Computed values

Task: estimate the optB86b-vdW result for Sc4NiCu3 (P4/mmm, #123).
Answer: cell volume V 132.0 Å³ and number of formula units Z 1

Task: estimate the r²SCAN+U+rVV10 result for Hg2CrF8 (C2/m, #12).
Answer: unit cell volume 305.1 Å³ and number of formula units Z 2

Task: estimate the DFT-r2SCAN result for Ag5In2Sn (I4/mmm, #139).
Answer: unit cell volume (Z = 2) 316.6 Å³

Task: estimate the r²SCAN+rVV10 result for Rb2AgTaS4 (Fddd, #70).
Answer: volume of the unit cell (64 atoms) 1855 Å³

Task: estimate the MACE-MPA-0+D3(BJ) (machine-learned potential) result for In2Ga2AlAs4P (Cm, #8).
Answer: volume of the unit cell 489.4 Å³ and number of formula units Z 2

Task: estimate the DFT-PBEsol result for Ti3Zr (P-6m2, #187).
Answer: conventional cell volume 72.63 Å³ and number of formula units Z 1

Q: What does DFT-HSE06 give for HfWVN3 (Imm2, #44)?
A: The volume of the unit cell is 125.4 Å³ and the number of formula units Z is 2.

Task: estimate the DFT (LDA) result for ScAlN2 (R3m, #160).
Answer: unit cell volume (hexagonal axes, 24 atoms) 287.0 Å³

Q: What does DFT-r2SCAN give for BaLuCuS3 (Cmcm, #63)?
A: The unit cell volume (Z = 4) is 537.6 Å³.

Task: estimate the AM05 result for In4P2AsSb (P-42m, #111).
Answer: unit cell volume 228.0 Å³, number of atoms in the cell 8 and volume per atom 28.50 Å³

Task: estimate the HSE06+D3 result for Pb2Bi2Te4Se (P-3m1, #164).
Answer: cell volume 282.5 Å³, number of atoms in the cell 9 and volume per atom 31.39 Å³

Q: What does DFT-r2SCAN give for Ba2LuWO6 (Fm-3m, #225)?
A: The unit cell volume is 576.8 Å³ and the number of atoms in the cell is 40.